According to DFT-PBEsol, AlTi3 (I4/mmm, tetragonal) (on the lattice of Ti3In) (remark: doubtful) has a c-axis Drude plasma frequency of 2.058 eV and a c-axis resistivity–mean free path product of 28.31 10⁻¹⁶ Ω m².

At the DFT-r2SCAN level, GaLa2Ni (P4/mmm, tetragonal) (remark: doubtful: two programs disagree under PBEsol) shows a c-axis Drude plasma frequency of 3.817 eV and a c-axis resistivity–mean free path product of 16.38 10⁻¹⁶ Ω m².